Simulation summary

r2SCAN predicts that the (001) surface of BeGeAsP in I212121 (ending in half a plane of As over BeGe) has a γ$_{surf}$ of 1.09 J/m². r2SCAN+rVV10 predicts that the (151) facet of C49 titanium disilicide has a γ$_{surf}$ of 1.98 J/m². r2SCAN gives the (10$\bar{1}$0) facet of Ir$_{3}$OTa$_{5}$ in #193 a γ$_{surf}$ of 2.39 J/m². r2SCAN gives the (10$\bar{1}$0) facet of Ge$_{3}$La$_{2}$Mg$_{6}$ in #189 (7.1 Å film) a γ$_{surf}$ of 0.98 J/m². r2SCAN+rVV10 gives the (110) facet of MgNa$_{2}$SnTe$_{4}$ in #5 (remark: may be polar) a γ$_{surf}$ of 0.34 J/m². r2SCAN+rVV10 predicts that the (10$\bar{1}$4) facet of ordered RbNaSnSbBr$_{0.5}$Cl$_{0.5}$ in #164 has a γ$_{surf}$ of 0.44 J/m². HISS gives the (100) facet of Al$_{3}$V$_{5}$ in #139 (7.3 Å film) (remark: doubtful: it includes the strain energy of another functional's geometry) a γ$_{surf}$ of 2.29 J/m². r2SCAN predicts that the (120) surface of BePt7(SO4)8 in P-1 (remark: perhaps lowered by a distortion) has a γ$_{surf}$ of 0.65 J/m². PBEsol predicts that the (110) facet of Fe$_{8}$Si in #139 (10.3 Å film) has a γ$_{surf}$ of 3.31 J/m². r2SCAN+rVV10 gives the (10$\bar{1}$1) facet of N$_{2}$Ra$_{3}$Sb$_{2}$Sr$_{3}$ in #194 (remark: may be polar) a γ$_{surf}$ of 0.79 J/m². r2SCAN predicts that the (100) surface of Pt2B in Pnnm (ending in half a plane of B over 2 Pt) has a γ$_{surf}$ of 1.85 J/m². HSE06 predicts that the (110) facet of CsPbI$_{3}$ (cesium lead iodide) in #63 (9.0 Å film) has a γ$_{surf}$ of 0.11 J/m².